Computed values

Crystal & Symmetry & Theory & Shear modulus [GPa] & Young's modulus (Y) [GPa] & Poisson's ratio (μ) & Density ρ [g cm⁻³] & Bulk modulus under hydrostatic loading [GPa] & Universal anisotropy \\
\hline
Y4Rh7Ga6 & Im-3m & r2SCAN & 56.1 & 147 & 0.31 & 8.45 & 129 & 0.33 \\
Mg₂LaAs₂ & P-3m1, no. 164 & r2SCAN & 41.5 & 103 & 0.24 & 4.65 & 65.8 & 0.32 \\